DFT results

SRO (SrRuO3) [No. 140] was studied in MACE-MPA-0 (machine-learned potential), where its cell volume V (Z = 4) equals 251.0 Å³.
Within MACE-MPA-0 (machine-learned potential), LaYNb2O8 [No. 5] is found to have a volume of the unit cell of 326.0 Å³ and a number of formula units Z of 2.
Pb3SnTe4 [No. 12] was studied in DFT-PBEsol, where its cell volume V equals 525.5 Å³ and its number of formula units Z equals 2.
Within PET-OMAD-S (machine-learned potential), SiIn [No. 186] is found to have a volume of the unit cell (4 atoms) of 105.8 Å³.
Within r²SCAN+rVV10, NaHgSb [No. 216] is found to have a volume of the unit cell of 316.6 Å³ and a number of atoms in the cell of 12.
Within DFT-PBE, Ca2SnTeO6 [No. 12] is found to have a unit cell volume of 275.8 Å³ and a number of formula units Z of 2.
Within PBE+D3(BJ), CuSbF2Cl2 [No. 99] is found to have a cell volume V (6 atoms) of 106.8 Å³.
Within PET-OMat-S (machine-learned potential), TiRuSi [No. 62] is found to have a cell volume of 174.8 Å³ and a number of atoms in the cell of 12.
Within SevenNet-0 (machine-learned potential), AlAsO4 [P3121] is found to have a unit cell volume (18 atoms) of 261.0 Å³.
Within PET-OMat-S (machine-learned potential), CoNiCu3Al5 [Cm] is found to have a unit cell volume of 268.8 Å³, a number of formula units Z of 2 and a volume per atom of 13.44 Å³.
RbTl3Np2Se6 [No. 12] was studied in r²SCAN+rVV10, where its unit cell volume (24 atoms) equals 745.7 Å³.
Within DFT-r2SCAN, Li2ZnGe [No. 216] is found to have a unit-cell volume of 226.6 Å³ and a number of formula units Z of 4.